When Ga3MgCa2 (space group Cm) is calculated with DFT-r2SCAN, the energy above hull is 28 meV/atom, the cohesive energy is 2.87 eV/atom, the states at Fermi level is 0.30 per eV per atom, the unenhanced Sommerfeld coefficient is 4.26 mJ/(mol K²) and the density is 3.85 g/cm³.
When AlMg2Y (space group P4/mmm) is calculated with DFT-r2SCAN, the energy above hull is 49 meV/atom, the cohesive energy is 3.01 eV/atom, the states at Fermi level is 0.49 per eV per atom, the unenhanced Sommerfeld coefficient is 4.68 mJ/(mol K²) and the density is 2.98 g/cm³.
We ran DFT-r2SCAN on LaPd2Ge3 (space group I4/mmm) and found that its energy above hull is 64 meV/atom, its cohesive energy is 4.65 eV/atom, its states at Fermi level is 0.47 per eV per atom, its unenhanced Sommerfeld coefficient is 6.60 mJ/(mol K²) and its density is 7.98 g/cm³.
We ran DFT-r2SCAN on Ga2Co5V (space group I4/mmm) and found that its energy above hull is 76 meV/atom, its cohesive energy is 4.38 eV/atom, its states at Fermi level is 0.58 per eV per atom, its unenhanced Sommerfeld coefficient is 10.88 mJ/(mol K²) and its density is 8.64 g/cm³.
When Ag3PdMg4 (space group P4/mmm) is calculated with DFT-r2SCAN, the energy above hull is 1 meV/atom, the cohesive energy is 2.78 eV/atom, the states at Fermi level is 0.28 per eV per atom, the unenhanced Sommerfeld coefficient is 5.20 mJ/(mol K²) and the density is 6.27 g/cm³.
We ran DFT-r2SCAN on Y6Cu5Al (space group Cmmm) and found that its energy above hull is 34 meV/atom, its cohesive energy is 4.23 eV/atom, its states at Fermi level is 0.55 per eV per atom, its unenhanced Sommerfeld coefficient is 15.5 mJ/(mol K²) and its density is 5.70 g/cm³.
We ran DFT-r2SCAN on Mn2VTa3 (space group P4/mmm) and found that its energy above hull is 52 meV/atom, its cohesive energy is 5.92 eV/atom, its states at Fermi level is 0.52 per eV per atom, its unenhanced Sommerfeld coefficient is 7.32 mJ/(mol K²), its density is 13.29 g/cm³ and its formation energy with spin-orbit coupling is -0.099 eV/atom.
When Cs2Au2UTe4 (space group C2/m) is calculated with r²SCAN+rVV10, the energy above hull is 23 meV/atom, the cohesive energy is 3.68 eV/atom, the states at Fermi level is 0.28 per eV per atom, the unenhanced Sommerfeld coefficient is 5.94 mJ/(mol K²), the density is 7.09 g/cm³ and the formation energy with spin-orbit coupling is -0.877 eV/atom.